Calculated properties

Task: estimate the r²SCAN shifted to the HSE06 gap result for monoclinic K2BiF8 (space group C2/m, #12).
Answer: refractive index at long wavelengths 1.46, electronic permittivity 2.14, refractive index at 589 nm 1.48, birefringence at long wavelengths 0.138, birefringence at 589 nm 0.166 and Abbe number 29

Task: estimate the r²SCAN shifted to the HSE06 gap result for hexagonal Na3As (space group P6_3cm, #185).
Answer: refractive index at long wavelengths 2.75, electronic permittivity 7.54, refractive index at 589 nm 3.10, birefringence at long wavelengths 0.026, birefringence at 589 nm 0.182 and onset of direct absorption at 1 per μm 0.79 eV

Task: estimate the r²SCAN shifted to the HSE06 gap result for orthorhombic ZrW2O8 (space group Pmn2_1, #31).
Answer: refractive index at long wavelengths 1.85, electronic permittivity 3.42, refractive index at 589 nm 1.89, birefringence at long wavelengths 0.021, birefringence at 589 nm 0.021 and Abbe number 30

Q: What does r²SCAN+rVV10 shifted to the HSE06 gap give for ZnInCl3 (space group P1)?
A: The refractive index at long wavelengths is 1.97, the electronic permittivity is 3.89, the refractive index at 589 nm is 2.04, the birefringence at long wavelengths is 0.030, the birefringence at 589 nm is 0.034 and the Abbe number is 19.

Q: What does r²SCAN+rVV10 shifted to the HSE06 gap give for monoclinic Rb3HoY2Te6 (space group C2/m, #12)?
A: The refractive index at long wavelengths is 2.45, the electronic permittivity is 6.00, the refractive index at 589 nm is 2.72, the birefringence at long wavelengths is 0.140, the birefringence at 589 nm is 0.247 and the onset of direct absorption at 1 per μm is 2.96 eV.

Task: estimate the r²SCAN+rVV10 shifted to the HSE06 gap result for trigonal Ba6N3HCl2 (space group P-3m1, #164).
Answer: refractive index at long wavelengths 2.24, electronic permittivity 5.01, refractive index at 589 nm 2.47, birefringence at long wavelengths 0.013, birefringence at 589 nm 0.010 and onset of direct absorption at 1 per μm 2.28 eV

Q: What does r²SCAN+rVV10 shifted to the HSE06 gap give for orthorhombic ZrSnTe4 (space group Cmc2_1, #36)?
A: The refractive index at long wavelengths is 3.59, the electronic permittivity is 12.9, the refractive index at 589 nm is 4.25, the birefringence at long wavelengths is 0.542, the birefringence at 589 nm is 0.858 and the onset of direct absorption at 1 per μm is 1.07 eV.

Q: What does r²SCAN+rVV10 shifted to the HSE06 gap give for tetragonal SrPbTe2 (space group P4/mmm, #123)?
A: The refractive index at long wavelengths is 3.46, the electronic permittivity is 12.0, the refractive index at 589 nm is 5.69, the birefringence at long wavelengths is 0.106, the birefringence at 589 nm is 0.268 and the onset of direct absorption at 1 per μm is 1.68 eV.